NaMgGa2Ge2 (space group P3m1); DFT-PBEsol; unit-cell volume 115.9 Å³; number of formula units Z 1; volume per atom 19.32 Å³